First-principles data

Task: estimate the r2SCAN meta-GGA result for Hg4MgSeTe4 (Imm2).
Answer: cell volume 673.8 Å³ and number of formula units Z 2

Task: estimate the DFT (PBEsol) result for Ti6Ni16Si7 (Fm-3m).
Answer: cell volume 1353 Å³, number of formula units Z 4 and volume per atom 11.66 Å³

Task: estimate the MACE-MPA-0 (machine-learned potential) result for η2-AlCu (C2/m).
Answer: cell volume 280.7 Å³ and number of atoms in the cell 20

Q: What does PBE+D3(BJ) give for Ta2PdS6 (C2/m)?
A: The cell volume is 335.9 Å³ and the number of atoms in the cell is 18.

Q: What does r²SCAN+D3(BJ) give for BiO2SSc (P4mm)?
A: The cell volume is 87.54 Å³ and the number of atoms in the cell is 5.

Task: estimate the r²SCAN+D4 result for Cl8N2O4S5 (P1).
Answer: cell volume (19 atoms) 415.7 Å³

Task: estimate the r2SCAN meta-GGA result for AgZr5 (P4/mmm).
Answer: cell volume 133.4 Å³ and number of atoms in the cell 6

Q: What does rMS-RPBEl give for As4W (C2/c)?
A: The cell volume is 395.4 Å³ and the number of formula units Z is 4.

Q: What does r2SCAN meta-GGA give for ClCrO4Tm (C2/m)?
A: The cell volume is 430.9 Å³, the number of formula units Z is 4 and the volume per atom is 15.39 Å³.

Q: What does EAM (force field) give for Ag3Al3Co (R3m)?
A: The cell volume (hexagonal axes) is 335.1 Å³, the number of formula units Z is 3 and the volume per atom is 15.96 Å³.

Q: What does DFT-LDA give for AgInPb2 (P-6m2)?
A: The cell volume is 209.1 Å³ and the number of atoms in the cell is 8.

Task: estimate the r²SCAN+rVV10 result for Mg3Se2Te (Cc).
Answer: cell volume (24 atoms) 679.0 Å³

Q: What does HSE06 hybrid DFT give for KBiO3 (R-3)?
A: The cell volume (hexagonal axes) is 511.8 Å³ and the number of formula units Z is 6.

Task: estimate the mBEEF result for ClI3In2RbTl (Pm).
Answer: cell volume (Z = 1) 361.6 Å³

Task: estimate the r2SCAN meta-GGA result for Fe3N2NaO2 (P21).
Answer: cell volume 191.4 Å³ and number of atoms in the cell 16

Task: estimate the MACE-MPA-0+D3(BJ) (machine-learned potential) result for Br4Hf2N4TiZr (Fmm2).
Answer: cell volume (48 atoms) 971.0 Å³ and volume per atom 20.23 Å³

Q: What does DFT-LDA give for FeLiSSe (P3m1)?
A: The cell volume is 68.28 Å³ and the number of formula units Z is 1.

Q: What does r²SCAN+U give for ILi2O7V (P1)?
A: The cell volume is 249.5 Å³ and the number of atoms in the cell is 22.

Q: What does r²SCAN+rVV10 give for NaBi5Ta4O18 (Cm)?
A: The cell volume is 740.9 Å³, the number of formula units Z is 2 and the volume per atom is 13.23 Å³.

Q: What does r2SCAN meta-GGA give for TlAsSe2 (P1)?
A: The cell volume (Z = 2) is 239.3 Å³.

Task: estimate the DFT (PBEsol) result for Ag2Hg2P2S5Se3 (P1).
Answer: cell volume (14 atoms) 312.6 Å³

Q: What does HSE06+D3 give for SnGeSe4 (C2/c)?
A: The cell volume is 597.5 Å³ and the number of formula units Z is 4.

Task: estimate the SevenNet-0 (machine-learned potential) result for Hf5Sc (P-62m).
Answer: cell volume (6 atoms) 135.9 Å³ and volume per atom 22.66 Å³

Q: What does PET-OMAD-S+D3(BJ) (machine-learned potential) give for Al2GaPSb2 (Imm2)?
A: The cell volume (12 atoms) is 298.9 Å³ and the volume per atom is 24.91 Å³.